Simulation summary

DFT (r2SCAN) predicts that rock-salt indium phosphide (-1.5% uniaxial deformation along [111]) has a unit-cell edge length a of 5.485 Å, a density ρ of 5.870 g/cm3, an average nearest-neighbor distance of 2.743 Å, a shortest In–neighbor distance in the first coordination shell of 2.743 Å, a d_max from In to its first coordination shell of 2.743 Å and a mean strain normal to the load axis of 0.458 %. Measurements on unstrained InP (zincblende, F-43m) find a density of 4.8 g/cm³.
DFT (r2SCAN) gives LiYHf2N4 (Cmcm) an effective mass of electrons of 0.43 m_e.
hybrid DFT (HSE06) predicts that the aluminum–oxygen complex (Al_Si–O_i) in silicon has a net spin moment at charge +1 of 0 μB and a net spin moment at charge -1 of 0 μB.
r2SCAN+D3(BJ) gives C24H15F6O8PTe8 (P-1) a frequency of the lowest Γ-point optical mode (negative values denote imaginary frequencies) of -1005 cm^-1.